Computed values

According to r2SCAN, MgPd7Se2 [#139] has a mean Bader basin volume (Mg) of 5.5 Å³, a mean Bader basin volume (Pd) of 18.1 Å³ and a mean Bader basin volume (Se) of 16.9 Å³. At the r2SCAN+rVV10 level, P2S7 [#14] shows a volume of 24.5 Å³ per atom.